Simulation summary

[HSE06 + SOC] monoclinic MgAl₂Te₂Se₂ in C2, free carriers (electrons): thermoelectric power at 300 K and a carrier density of 1e+18 cm⁻³ = -349 μV/K, thermoelectric power at 300 K and a carrier density of 1e+19 cm⁻³ = -165 μV/K, thermoelectric power at 300 K and a carrier density of 1e+20 cm⁻³ = -50 μV/K
[HSE06] glassy SiO₂, interstitial lithium, arithmetic mean over sites (remark: this method failed its lab check; a learned potential made the glass; HSE06 spreads holes too much in silica): (+1/0) charge transition level above the VBM = 6.64 eV, (+1/0) charge transition level below the CBM = 0.85 eV
[HSE06] tetragonal AlN in P4₂/mnm: E_form = -1.5 eV/atom [experiment: AlN (P63mc): formation enthalpy -318 kJ/mol (298.15 K)]
[r2SCAN] Ca2Cu6Sb5 in I4/mmm: D(E_F) with spin-orbit interaction = 0.21 per eV per atom
[r2SCAN] Sc5MgRu6 in Immm: bulk resistivity times mean free path along the axis where the product is largest = 10.9 ×10⁻¹⁶ Ω m²
[HSE06 with r2SCAN's spin-orbit shift] CdPSe₃/ZrNCl heterobilayer: computed energy gap of ZrNCl = 2.88 eV, computed energy gap of CdPSe₃ = 2.37 eV
[HSE06] Li4ZrS4 in C2/m: computed band gap = 2.1 eV
[r2SCAN] cubic Ag₂CrO₄ in Fd3̄m: computed E_g (direct) = 1.49 eV
[r2SCAN] K3CaIrO6 in R-3c: absolute value of the nuclear quadrupole coupling constant of calcium = 5.25 MHz, highest pure quadrupole resonance frequency of calcium = 1.12 MHz, principal component of the electric field gradient at the oxygen site = 6.54 ×10²¹ V/m², (V_xx − V_yy)/V_zz at the O site = 0.20, absolute value of the nuclear quadrupole coupling constant of oxygen = 4.05 MHz, highest pure quadrupole resonance frequency of oxygen = 1.20 MHz
[r2SCAN] monoclinic Ti₆Ir₂In in C2/m: average interband ε₂ between 800 and 2500 nm = 44
[r2SCAN] orthorhombic CuTaVS₄ in Imma: occupation n_3d per Cu atom = 9.6, occupied Cu 3d band centre relative to E_F = -2.54 eV, occupation n_5d per Ta atom = 3.6, occupation n_3d per V atom = 3.7, occupied V 3d band centre relative to E_F = -1.72 eV, occupation n_3p per S atom = 4.7
[r2SCAN] monoclinic K₂Cd₂SSe₂ in C2/m: E_form = -1.1 eV/atom
[SevenNet-0 (machine-learned potential)] tetragonal CsAgI₂ in P4/nmm: lowest zone-center optical phonon frequency (negative if imaginary) = 14.36 cm^-1
[LDA] rhombohedral ordered In₀.₇₅Ga₀.₂₅As in R3m, neutral interstitial hydrogen, relative to the pure elements, supercell of 48 atoms (remark: doubtful: it includes the strain energy of another functional's geometry): ΔE_f = 0.7 eV
[r2SCAN + SOC] orthorhombic CuAlSeS in I2₁2₁2₁, hole transport: thermoelectric power at 300 K and a carrier density of 1e+18 cm⁻³ = 569 μV/K, thermoelectric power at 300 K and a carrier density of 1e+19 cm⁻³ = 376 μV/K, thermoelectric power at 300 K and a carrier density of 1e+20 cm⁻³ = 210 μV/K, thermoelectric power at 300 K and a carrier density of 1e+21 cm⁻³ = 111 μV/K
[r2SCAN+U] triclinic Mg₄Fe₇In(SO₄)₈F₈ in P1̄: E_form = -2.0 eV/atom
[r2SCAN] orthorhombic DyIrGe in Pnma: average interband ε₂ between 800 and 2500 nm = 23
[r2SCAN+rVV10] monoclinic Na₂MnTe₃ in C2/m: magnetisation μ_0M = 0.21 T, DOS spin polarization at E_F = 100 %
[r2SCAN+rVV10] monoclinic Tl₅Sb₂Br₁₂ in C2/m: E_form = -0.7 eV/atom
[r2SCAN] monoclinic Ta₄NbV in C2/m: D(E_F) = 1.09 per eV per atom
[HSE06] orthorhombic ordered CaTe₀.₇₅Se₀.₂₅ in Cmmm: computed E_g (direct) = 2.28 eV, computed band gap in the presence of spin-orbit coupling = 2.01 eV, computed minimum direct band gap with spin-orbit coupling = 2.01 eV
[r2SCAN] hexagonal BaAlSi in P6̄m2: K_0 = 52 GPa
[r2SCAN+rVV10] In2Se3-oct/SbI₃ heterobilayer: interfacial binding energy (E_b) = 11.00 meV/Å^2, separation between the two sheets = 3.591 angstrom, interface dipole barrier = 0.113 eV
[PBEsol] TiRh2Ga in I4/mmm: E_form = -0.9 eV/atom